Calculated properties

## KLaAg2Sb2 [P-3m1]
r²SCAN+rVV10 shifted to the HSE06 gap results
real part of the refractive index at 589 nm with the electric field perpendicular to c: 5.24
c-axis refractive index at 589 nm: 3.53

## ScNbCo2Sb2 [Pmn21]
r²SCAN results
antimony 5s occupation number per atom: 1.5
occupied Sb 5s band centre relative to the VBM: -10.08 eV
antimony 5p occupation number per atom: 3.7
occupied Sb 5p band centre relative to the VBM: -3.54 eV